Simulation summary

- B5N4P (I-4): r2SCAN (remark: doubtful) mean electron mass 0.36 electron masses
- Ag2MnSiSe4 (I-4): PBEsol mean electron mass 0.19 electron masses